r2SCAN meta-GGA run on Ti3Ni4Bi4 (I-42m, tetragonal) finished: 298 K rms displacement ⟨u_c²⟩^(1/2) of titanium atoms = 0.074 angstrom, u_rms of Ti perpendicular to c at 298 K = 0.073 angstrom, 298 K rms displacement ⟨u_c²⟩^(1/2) of nickel atoms = 0.077 angstrom, u_rms of Ni perpendicular to c at 298 K = 0.076 angstrom, 298 K rms displacement ⟨u_c²⟩^(1/2) of bismuth atoms = 0.075 angstrom, u_rms of Bi perpendicular to c at 298 K = 0.074 angstrom
r²SCAN+DMFT at 600 K with a fixed double counting, paramagnetic run on Fe5BeB2 (I4/mcm), double counting: fixed, bands: r2scan, kelvin: 600 finished: DMFT spectral gap in the paramagnetic state = 0.0 eV, largest PM-state long-lived site magnetic moment along one axis calculated with DMFT = 0.97 μB, largest single-axis instantaneous local moment from dynamical mean-field theory = 1.95 μB
HSE06 hybrid DFT run on Na2MgSc2Te5 (P3m1) finished: theoretical direct band gap = 1.88 eV, theoretical fundamental gap including spin–orbit effects = 0.84 eV
rVV10 run on Hf2Zr3In (P4/mmm, tetragonal) finished: V/N = 23 Å3/atom
r2SCAN meta-GGA run on BiMoO4 (Pnna, orthorhombic) (remark: the magnetic order is undecided) finished: maximum magnetic moment on an individual atom = 0.48 μB, Js = 0.13 T, magnitude of the spin polarization at the Fermi level = 79 %, ferromagnetic stabilization energy relative to the lowest competing magnetic order = 3 meV per magnetic atom
r²SCAN and r²SCAN+rVV10 run on magnesium telluride (MgTe) (F-43m, cubic) (remark: signs depend on the cell's orientation) finished: electronic EO coefficient r41^el = -1.69 pm/V
r2SCAN meta-GGA run on perovskite CuSeO3 (Pnma), (110) surface, ending in O over Se, O, O and 2 Cu finished: μ_loc (topmost Cu atoms) = 0.62 μB
r2SCAN meta-GGA run on Ag4TeSe5 (I4/m), (101) surface, ending in Ag over Se, Ag and Se finished: WF = 5.2 eV
r²SCAN with spin–orbit coupling run on Li3RhH4 (Cmcm, orthorhombic), conduction-band electrons (remark: The undoped crystal's own electrons and holes change the coefficient by 10 μV/K or more up to 10¹⁹ per cm³ at 600 K and up to 10¹⁹ at 900 K, and the second set's often at heavier doping and lower temperature too. Those values hang on the gap, and on giving electrons and holes the same relaxation time. r2SCAN usually makes a gap too narrow. HSE06 gives these bands a gap of 1.00 eV) finished: thermoelectric power at 300 K and a carrier density of 1e+18 cm⁻³ = -454 uV/K, thermoelectric power at 300 K and a carrier density of 1e+19 cm⁻³ = -262 uV/K, thermoelectric power at 300 K and a carrier density of 1e+20 cm⁻³ = -110 uV/K, thermoelectric power at 300 K and a carrier density of 1e+21 cm⁻³ = -44 uV/K
r2SCAN meta-GGA run on Zr4ZnAlN2 (P-6m2, hexagonal) finished: reflectance (λ = 450 nm) = 53 %, reflectance (λ = 550 nm) = 50 %, reflectance (λ = 633 nm) = 49 %, reflectance (λ = 650 nm) = 50 %
r²SCAN+rVV10 run on Cs5IBr4 (Immm, orthorhombic) finished: effective electron mass in the b direction = 0.38 m_e, electron effective mass along [001] = 0.38 m_e, electron effective mass along [100] = 0.39 m_e
r²SCAN with HSE06 band edges run on delafossite silver indium oxide (R-3m, rhombohedral), substitutional nickel impurity at the indium site (NiIn) finished: ZPL position for electron capture by a center of charge +1 = 0.88 eV, reorganization energy for electron capture by the q = +1 defect = 0.62 eV, mean phonon energy of the q → q − 1 electron-capture transition with q = +1 = 57 meV, lower bound on the electron–phonon coupling strength (Huang–Rhys S) for electron capture at defect charge +1 = 11.0, classical electron capture barrier for charge state +1 = 0.03 eV